Simulation summary

| Formula | Symmetry | Case | Functional | Local magnetic moment of the topmost Cr atoms [μ_B] |
|---|---|---|---|---|
| barium chromium fluoride BaCrF5 | P212121 | (110) slab, outermost layer a half-occupied layer of F, subsurface a half-occupied layer of F and F | r2SCAN+U | 2.33 |